When Sn₃Pd₂La in Pbcm, no. 57 is calculated with r2SCAN meta-GGA, the field gradient Vzz (La) is 5.02 ×10²¹ V/m², the field gradient's asymmetry (La) is 0.44, the quadrupole coupling size (La) is 25.0 MHz and the highest NQR line (La) is 5.26 MHz.

We ran r2SCAN+rVV10 on Si₀.₅₃Mg₀.₃₉B₀.₀₈O₁.₀₁N₀.₃₇₃ glass (remark: a learned potential made the glass) and found that its mean Born charge (B) is 1.97 e, its mean Born charge (Mg) is 2.07 e, its mean Born charge (N) is -2.10 e, its mean Born charge (O) is -1.80 e and its mean Born charge (Si) is 3.10 e.